DFT results

When a neutral Ti vacancy defect (Vac_Ti) in hafnium titanium selenide (HfTi₃Se) in Pnma (4c site (0.42, 0.25, 0.72), under Ti-rich conditions) is calculated with r2SCAN, the unrelaxed defect formation energy is 1.87 eV and the net magnetic moment change Δμ is 1.7 μB.

We ran r2SCAN+rVV10 with HSE06 band edges on Zr (0001) on NaBiO₃ (0001) (remark: this method failed a lab check: a barrier's change between two metals on one substrate) and found that its E_c − E_F at the interface is -0.79 eV and its E_F − E_v at the interface is 3.42 eV.

We ran r2SCAN on scandium zirconium telluride (ScZrTe) in P4/nmm and found that its stiffness matrix element C11 is 110 GPa, its stiffness matrix element C12 is 103 GPa, its stiffness matrix element C13 is 57.5 GPa, its stiffness matrix element C33 is 159 GPa, its stiffness matrix element C44 is 31.7 GPa and its stiffness matrix element C66 is 82.8 GPa.

We ran r2SCAN+U on sodium nickel iron oxide (Na₃Ni₂FeO₆) in C2/m and found that its energy above the ground-state hull is 11 meV atom⁻¹ and its density is 4.63 g/cc.

We ran r2SCAN+SOC on the Fe-Co compound Fe₅Co₄ in I4/mmm and found that its anisotropy constant K is 0.34 MJ/m³, its magnetocrystalline energy is 0.024 meV per magnetic atom, its anisotropy field is 0.35 T, its magnetic hardness parameter κ is 0.27, its upper bound on (BH)_max is 582 kJ/m³ and its spin contribution to the magnetization is 2.42 T.

We ran HISS on a neutral Ta vacancy defect (Vac_Ta) in Ta-Ir-Co compound TaIrCo₄ in F4̄3m (24-atom supercell) and found that its largest local magnetic moment (spin contribution) is 2.094 μB.

We ran r2SCAN on the Ti-Ir-Zn compound TiIrZn₂ in P2₁/m and found that its near-Fermi-level density of states (DOS, window half-width ≈ 0.2 eV) is 0.367 states/eV per atom.

We ran r2SCAN on yttrium tungsten silicide (YW₂Si₂) in I4/mmm and found that its ρλ along the worst axis is 15.1 ×10⁻¹⁶ Ω m².

When ordered Ti₂Ga₂.₅Al₀.₅ in P4/m is calculated with r2SCAN, the plasma frequency ω_p is 3.50 eV, the rms electron group velocity at E_F is 3.78 ×10⁵ m/s, the electrical resistivity times electron MFP is 16.2 ×10⁻¹⁶ Ω m², the minimum plasma energy ħω_p is 2.85 eV, the maximum Drude plasma frequency is 3.78 eV and the resistivity × MFP along the best axis is 14.9 ×10⁻¹⁶ Ω m².

We ran r2SCAN+rVV10 on Li₂O₂Br₂ in C2/m and found that its electron density-of-states effective mass is 11 m_e, its N_c at room temperature is 9.6e+20 cm^-3, its energy offset of the next same-spin conduction band is 0.17 eV, its m_h is 0.98 m_e, its hole density-of-states effective mass is 8.4 m_e and its hole effective density of states (Nv) at room temperature is 6.1e+20 cm^-3.

When strontium yttrium uranium phosphide (Sr₃Y₂UP₆) in C2/m is calculated with HSE06, the calculated direct band gap is 1.44 eV, the calculated fundamental gap including spin–orbit effects is 1.27 eV and the calculated minimum direct band gap with spin-orbit coupling is 1.45 eV.

We ran HSE06 on P substituting for N adjacent to Sc substituting for Ga (P_N–Sc_Ga) in gallium nitride (GaN) and found that its metastable E(4+/3+) - E_VBM is 0.11 eV and its metastable E_CBM - E(4+/3+) is 3.09 eV.

When RbK2MoS4 in C2 is calculated with HSE06, the magnitude of the largest Mo magnetic moment within atomic spheres is 0.57 μB.

When valence-band holes in MgSrP₂O₇ in P2₁/c is calculated with HSE06+SOC (remark: The holes are so heavy that they may hop rather than move in bands, which the calculation assumes), the maximum PF/τ at room temperature is 8.5 ×10¹⁰ W/(m K² s).

When LaSiBO₅ in P3₁ is calculated with r2SCAN with HSE06 band edges, the Fermi-level limit for hole doping measured upward from the top of the valence band is 1.48 eV and the E_C − E_F at the n-type dopability limit is 2.04 eV.

When the V-Ni-Pt compound VNiPt₂ in Pmmn is calculated with r2SCAN, the unscreened Drude plasma frequency ħω_p is 3.56 eV, the minimum Drude plasma frequency over polarization directions is 2.61 eV, the energy of the lowest plasmon mode is 22.00 eV, the −ε_1/ε_2 at 633 nm is 0.05, the percentage of solar radiation absorbed by an opaque slab is 33 % and the visible transmittance T_vis at a film thickness of 10 nm is 7 %.

When Mg substituting for Mn (Mg_Mn) in manganese iridium germanide (Mn₄Ir₇Ge₆) in Im3̄m (substituted fraction x = 1/8) is calculated with HSE06 (remark: not the ground state; doubtful: it includes the strain energy of another functional's geometry), the energy of substitution is -0.30 eV.

When delafossite CuScO2 in R-3m (temperature: 300) is calculated with Boltzmann equation in r2SCAN+U, the isotropically averaged lattice contribution to the thermal conductivity at room temperature (DFT+U, r2SCAN functional) is 24.6 W/(m K), the r2SCAN+U BTE phonon thermal conductivity κ_ph in the direction of poorest heat conduction at room temperature is 20.67 W/(m K), the ratio of κ_ph along the most conductive direction to that along the least conductive (300 K, Boltzmann equation, r²SCAN+U) is 1.57, the r2SCAN+U BTE mode-averaged phonon linewidth normalized by frequency at room temperature is 1.59 % and the relative contribution of phonon coherences to the lattice thermal conductivity at room temperature (BTE, r2SCAN+U) is 0.61 %.

We ran r2SCAN on Ti5MnRu6 in Immm and found that its magnetic moment on the manganese atom is 3.73 μB.

We ran r2SCAN on Mg9Si5 in P63/m (at 600 K) and found that its cubic anharmonic force as a percentage of the harmonic force at classical thermal displacements is 29, its percentage contribution of four-phonon processes to the scattering of heat-carrying phonons is 11 and its percentage of κ_lat carried by phonon coherences is 38.

We ran r2SCAN on wolframite-type VInO₄ in P2/c (+1.5% biaxial strain in (100), no Poisson relaxation) and found that its wavenumber of the lowest-lying optical phonon at the Brillouin zone centre (negative if imaginary) is 71.58 cm⁻¹, its direction-averaged optical dielectric constant is 6.180 and its static refractive index n(0) averaged over directions is 2.486.

When diffusion of interstitial Ag in NiAg₂Ba₂O₂Se₂ in I4/mmm (ion charge: 1, path: the easiest) is calculated with r2SCAN on a learned potential's paths, the activation barrier for hopping is 0.02 eV.

We ran r2SCAN+SOC on holes in La2Ti2O7 in P21 (remark: The holes are so heavy that they may hop rather than move in bands, which the calculation assumes) and found that its Seebeck coefficient S at room temperature and doping concentration 1e+18 cm⁻³ is 695 μV/K, its Seebeck coefficient S at room temperature and doping concentration 1e+19 cm⁻³ is 497 μV/K, its Seebeck coefficient S at room temperature and doping concentration 1e+20 cm⁻³ is 301 μV/K and its Seebeck coefficient S at room temperature and doping concentration 1e+21 cm⁻³ is 117 μV/K.

When barium neodymium manganese sulfide (BaNd₂MnS₅) in I4/mcm (for T = 300 K) is calculated with r2SCAN, the cubic anharmonic force as a percentage of the harmonic force at classical thermal displacements is 18, the percentage contribution of four-phonon processes to the scattering of heat-carrying phonons is 10 and the percentage of κ_lat carried by phonon coherences is 20.